DFT (r2SCAN) gives Ge2 Rh1 Sc2 (P4/mbm, No. 127) an energy above the ground-state hull of 11 meV per atom, an energy of cohesion of 5.23 eV atom⁻¹, a DOS at EF of 0.52 per eV per atom, an unrenormalized Sommerfeld coefficient γ0 of 6.10 mJ/(mol K²) and a density of 6.46 g/cm^3.
DFT (r2SCAN) predicts that Cr1 Fe6 Ge1 (P4/mmm, No. 123) has an energy above the ground-state hull of 116 meV per atom, an energy of cohesion of 4.35 eV atom⁻¹, a DOS at EF of 0.91 per eV per atom, an unrenormalized Sommerfeld coefficient γ0 of 17.12 mJ/(mol K²) and a density of 7.97 g/cm^3.
DFT (r2SCAN) predicts that C1 Ga4 N3 Zr8 (P-3m1, No. 164) has an energy above the ground-state hull of 75 meV per atom, an energy of cohesion of 6.09 eV atom⁻¹, a DOS at EF of 0.33 per eV per atom, an unrenormalized Sommerfeld coefficient γ0 of 12.3 mJ/(mol K²) and a density of 6.76 g/cm^3.
DFT (r2SCAN) gives Ba2 O6 Rh1 Zr1 (Fm-3m, No. 225) an energy above the ground-state hull of 16 meV per atom, an energy of cohesion of 5.96 eV atom⁻¹, a DOS at EF of 0.40 per eV per atom, an unrenormalized Sommerfeld coefficient γ0 of 9.5 mJ/(mol K²) and a density of 6.84 g/cm^3.
r2SCAN+rVV10 gives As2 Ge5 Te8 (C2/m, No. 12) an energy above the ground-state hull of 76 meV per atom, an energy of cohesion of 3.07 eV atom⁻¹, a DOS at EF of 0.26 per eV per atom, an unrenormalized Sommerfeld coefficient γ0 of 9.2 mJ/(mol K²), a density of 6.34 g/cm^3 and a ΔEf with SOC of 0.032 eV atom⁻¹. When As2 Ge5 Te8 (trigonal, P-3m1) is measured, the density is 6.31 g/cm³ (X-ray density).
DFT (r2SCAN) gives La2 Ru1 Si1 (Amm2, No. 38) an energy above the ground-state hull of 101 meV per atom, an energy of cohesion of 5.27 eV atom⁻¹, a DOS at EF of 0.55 per eV per atom, an unrenormalized Sommerfeld coefficient γ0 of 5.16 mJ/(mol K²) and a density of 6.70 g/cm^3.
r2SCAN+rVV10 gives Ba6SeS3Br2 (C2/m) an energy above the ground-state hull of 0.0 meV per atom, an energy of cohesion of 4.64 eV atom⁻¹, a DOS at EF of 0.34 per eV per atom, an unrenormalized Sommerfeld coefficient γ0 of 9.6 mJ/(mol K²) and a density of 4.75 g/cm^3.
DFT (r2SCAN) predicts that Al20 Sc1 V2 (Fd-3m, No. 227) has an energy above the ground-state hull of 17 meV per atom, an energy of cohesion of 3.89 eV atom⁻¹, a DOS at EF of 0.33 per eV per atom, an unrenormalized Sommerfeld coefficient γ0 of 17.9 mJ/(mol K²) and a density of 3.10 g/cm^3.